Calculated properties

We ran GW (G₀W₀@r²SCAN) on Mg₂Si₂As₃P (C2, No. 5) and found that its calculated band gap is 2.14 eV.
When Ca₂VO₃ (Immm, No. 71) (-0.8% [010] uniaxial strain) is calculated with DFT (PBEsol), the calculated band gap is 1.20 eV.